r2SCAN gives Zr6RhIn2 (#189) a mean ε2 over 800–2500 nm (interband only, no Drude term) of 33.

r2SCAN predicts that CoIr3 (Pmm2) has a mean ε2 over 800–2500 nm (interband only, no Drude term) of 65.

r2SCAN predicts that NbRhGa (#187) has a mean ε2 over 800–2500 nm (interband only, no Drude term) of 11.

r2SCAN predicts that TiTaC2 (#166) has a mean ε2 over 800–2500 nm (interband only, no Drude term) of 7.7.

r2SCAN gives Pd5PbSi (#123) a mean ε2 over 800–2500 nm (interband only, no Drude term) of 54.

r2SCAN gives Sc3PtAl3Sn2 (#189) a mean ε2 over 800–2500 nm (interband only, no Drude term) of 16.

r2SCAN predicts that BaAu6Ga (#166) has a mean ε2 over 800–2500 nm (interband only, no Drude term) of 37.

r2SCAN predicts that CaAu3Al7 (#167) has a mean ε2 over 800–2500 nm (interband only, no Drude term) of 32.

r²SCAN+rVV10 predicts that Y6SnTe3Se2 (#12) has a mean ε2 over 800–2500 nm (interband only, no Drude term) of 11.

r2SCAN predicts that Ta4GeC2P (P-6m2) has a mean ε2 over 800–2500 nm (interband only, no Drude term) of 35.

r2SCAN gives Cu2Au8Sn (Cmmm) a mean ε2 over 800–2500 nm (interband only, no Drude term) of 50.

r2SCAN predicts that BaPt4B (P6/mmm) has a mean ε2 over 800–2500 nm (interband only, no Drude term) of 32.

r2SCAN predicts that FeNi3 (#44) has a mean ε2 over 800–2500 nm (interband only, no Drude term) of 33.

r2SCAN gives YTi2Pt9 (P4/mmm) a mean ε2 over 800–2500 nm (interband only, no Drude term) of 31.

r2SCAN predicts that ZrIr3B2 (#191) has a mean ε2 over 800–2500 nm (interband only, no Drude term) of 27.

r²SCAN+rVV10 predicts that BaAu2InS4 (#23) has a mean ε2 over 800–2500 nm (interband only, no Drude term) of 5.6.

r2SCAN gives GaZr4N3 (#194) a mean ε2 over 800–2500 nm (interband only, no Drude term) of 50.

r2SCAN predicts that MoGaAl (#2) has a mean ε2 over 800–2500 nm (interband only, no Drude term) of 27.

r2SCAN predicts that ScAl2Si (#139) has a mean ε2 over 800–2500 nm (interband only, no Drude term) of 32.

r2SCAN predicts that Y6GaP2Se3 (#12) has a mean ε2 over 800–2500 nm (interband only, no Drude term) of 13.

r2SCAN predicts that Mg2Pt9Sn (P4/mmm) has a mean ε2 over 800–2500 nm (interband only, no Drude term) of 37.

r²SCAN+rVV10 gives SrAg2BiSb (#129) a mean ε2 over 800–2500 nm (interband only, no Drude term) of 13.

r2SCAN predicts that HfTa4B6 (#65) has a mean ε2 over 800–2500 nm (interband only, no Drude term) of 40.

r2SCAN gives Ti2RhGe2 (#12) a mean ε2 over 800–2500 nm (interband only, no Drude term) of 34.